BiCd2SbI4 (P2/m), temperature: 300 by derived from AMSET without the carriers' screening of phonons (r2SCAN's bands fitted to HSE06's, with spin-orbit coupling), and from the phonons' Boltzmann equation (r2SCAN+rVV10) -> maximum n-type thermoelectric figure of merit at 600 K (κL scaled from 300 K) 0.7
KBr(110)/IrP3(110) stack by r2SCAN+rVV10 with HSE06 band edges -> valence band lineup (KBr measured from IrP3) -4.06 eV, conduction band lineup (KBr measured from IrP3) 0.762 eV
EuIr2 (Fd-3m) by r2SCAN -> magnitude of the Eu spin magnetic moment with spin-orbit coupling 6.63 Bohr magnetons, magnitude of the Ir spin magnetic moment with spin-orbit coupling 0.32 Bohr magnetons, total spin magnetic moment with spin-orbit coupling 6.22 μB per formula unit
NiSb(10-10)/BeO(10-10) interface by r2SCAN+rVV10 -> closest atomic contact across the interface 2.79 angstrom, interface dipole 0.08 eV
AlH3K3Sb3Sc2 (R3) by PBEsol -> mean atomic volume 27.3 Å3/atom
ThAsS (P4/nmm) by r2SCAN -> reflectance dip wavelength 520 nm, dip reflectance 27 %
scheelite-type zirconium silicate, at 600 K by r2SCAN -> median MFP of heat-carrying phonons 21 nm, median group velocity of heat-carrying phonons 4.3 km/s, median heat-carrier lifetime 4.0 ps
LaPd2Sn2 (I4/mmm) by r2SCAN -> N(EF) 0.51 per eV per atom
AlCTi2 MAX phase (10-10) surface (P6_3/mmc), top layer Ti2Al, then 2 C by r2SCAN -> specific surface energy 2.66 J m⁻²
amorphous zirconium tantalum oxide (Ta/(Zr+Ta) = 0.24) by r2SCAN+rVV10 (remark: a learned potential made the glass) -> volumetric mass density 6.20 g/cm3
Br10CoEr6 (P-1) by r2SCAN+rVV10 -> B/G ratio 1.54, longitudinal acoustic velocity 2.75 km/s, transverse wave speed cT 1.62 km/s, vm 1.80 km/s, Debye temperature (ΘD) 174 K, theoretical minimum κL 0.35 W m-1 K-1
dysprosium oxytelluride (Dy2O2Te) (I4/mmm), holes by r2SCAN+SOC -> S (300 K, doping 1e+18 cm⁻³) 622 uV/K, S (300 K, doping 1e+19 cm⁻³) 424 uV/K, S (300 K, doping 1e+20 cm⁻³) 230 uV/K, S (300 K, doping 1e+21 cm⁻³) 65 uV/K
AuPS4 (P-1), electrons by HSE06+SOC -> S (900 K, doping 1e+18 cm⁻³) -690 uV/K, S (900 K, doping 1e+19 cm⁻³) -492 uV/K, S (900 K, doping 1e+20 cm⁻³) -298 uV/K, S (900 K, doping 1e+21 cm⁻³) -125 uV/K
Ca3Pt4Sc (P4/mmm) by r2SCAN -> modulus of elasticity in shear 30.3 GPa, Young's modulus E 81.6 GPa, Poisson coefficient 0.35, crystal density 9.80 g/cm3, bulk modulus (K) 88.3 GPa, universal elastic anisotropy (AU) 0.85
Li4P2Sr (R-3m), electrons by r2SCAN+SOC -> S (300 K, doping 1e+18 cm⁻³) -524 uV/K, S (300 K, doping 1e+19 cm⁻³) -328 uV/K, S (300 K, doping 1e+20 cm⁻³) -147 uV/K, S (300 K, doping 1e+21 cm⁻³) -42 uV/K
akimotoite (magnesium metasilicate) (R-3) by r2SCAN with HSE06 band edges -> p-type pinning energy E_pin(p) − E_VBM 1.34 eV, n-type pinning energy below the conduction band minimum 2.68 eV